First-principles data

rhombohedral Na2GeTeO6 [R3]; MACE-MPA-0 (machine-learned potential); unit cell volume (hexagonal axes) 376.4 Å³; number of formula units Z 3
Si2CSn [Fmm2]; SG4; unit-cell volume 293.8 Å³; number of formula units Z 4; volume per atom 18.36 Å³
orthorhombic-I hafnium oxide; r2SCAN; unit cell volume 265.2 Å³; number of atoms in the cell 24; volume per atom 11.05 Å³
Tl2PbSe3 [C2/m]; PBEsol; unit-cell volume (Z = 4) 650.8 Å³
rhombohedral Al4Si3N8 [R3m]; HSE06; unit cell volume (hexagonal axes, 45 atoms) 464.4 Å³
hexagonal CoAg [P-6m2]; EAM (force field); unit-cell volume 28.56 Å³; number of atoms in the cell 2
tetragonal LaIrSi3 [I4mm]; r2SCAN; unit cell volume (Z = 2) 181.4 Å³; volume per atom 18.14 Å³
trigonal BaScP2O8 [P-3m1]; MACE-MPA-0 (machine-learned potential); volume of the unit cell 188.9 Å³; number of atoms in the cell 12; volume per atom 15.74 Å³
orthorhombic strontium molybdate (SrMoO4) [Cmcm]; r2SCAN; unit-cell volume (24 atoms) 397.4 Å³
monoclinic In4PSb3 [Cm]; PET-OMAD-S+D3(BJ) (machine-learned potential); volume of the unit cell 495.0 Å³; number of formula units Z 2
WTe2 [R3m]; rev-vdW-DF2; conventional cell volume (hexagonal axes, 9 atoms) 231.1 Å³; volume per atom 25.68 Å³
monoclinic KInS2 [C2/c]; PBE0; unit cell volume 1832 Å³; number of formula units Z 16
tetragonal Na2InGaS4 [I-4]; HSE06; volume of the unit cell 399.4 Å³; number of formula units Z 2
Sr2BeN2 [I4/mmm]; r2SCAN+D4; cell volume V (Z = 2) 170.9 Å³; volume per atom 17.09 Å³
1T-PtSe2 [P-3m1]; rev-vdW-DF2; cell volume 61.66 Å³; number of atoms in the cell 3; volume per atom 20.55 Å³
In2GaSbP2 [C2/m]; r2SCAN; unit cell volume 260.5 Å³; number of atoms in the cell 12; volume per atom 21.71 Å³